DFT results

Task: estimate the PBEsol result for AlCoLiNaO$_{4}$ [Cm, no. 8] (remark: doubtful).
Answer: static ε$_{r}$ 12.8